Calculated properties

Task: estimate the r²SCAN+rVV10 result for tetragonal NaOH·2H₂O [P4mm, No. 99].
Answer: cell volume V 73.71 Å³ and number of formula units Z 1

Q: What does r2SCAN give for Li8CeS6 [R-3]?
A: The cell volume V (hexagonal axes) is 784.8 Å³, the number of atoms in the cell is 45 and the volume per atom is 17.44 Å³.

Q: What does TM give for tetragonal ordered Zr₂Si₀.₂₅Ge₀.₇₅ [P422, No. 89]?
A: The volume of the conventional unit cell (12 atoms) is 234.7 Å³ and the volume per atom is 19.56 Å³.

Task: estimate the PET-OMat-S (machine-learned potential) result for TiWGe2Si2 [F222].
Answer: cell volume V (Z = 4) 353.3 Å³ and volume per atom 14.72 Å³

Task: estimate the PBEsol result for La3MgN [Pm-3m].
Answer: volume of the conventional unit cell 132.7 Å³ and number of formula units Z 1

Q: What does r²SCAN+rVV10 give for CdI2-type MgBr₂ [P3̄m1, No. 164]?
A: The cell volume (3 atoms) is 79.35 Å³.

Task: estimate the PBE result for triclinic Y₂Hf₄O₁₁ [P1̄, No. 2].
Answer: volume of the unit cell (Z = 1) 215.9 Å³

Q: What does GFN1-xTB (tight binding) give for BP [P-6m2]?
A: The cell volume is 22.04 Å³ and the number of atoms in the cell is 2.

Q: What does LDA give for cubic MgO [Fm3̄m, No. 225]?
A: The volume of the conventional unit cell (8 atoms) is 72.00 Å³.

Q: What does PBE give for TaGe [F-43m]?
A: The cell volume V is 201.1 Å³ and the number of formula units Z is 4.

Task: estimate the SevenNet-0 (machine-learned potential) result for tetragonal NdInO [P4/nmm, No. 129] (remark: doubtful: it relaxed to a cell whose proportions differ from the given one's by over 8%).
Answer: unit-cell volume 134.4 Å³ and number of atoms in the cell 6

Task: estimate the r2SCAN result for tetragonal Sm₂Sb₂AsTe [P4mm, No. 99].
Answer: unit cell volume 167.4 Å³ and number of formula units Z 1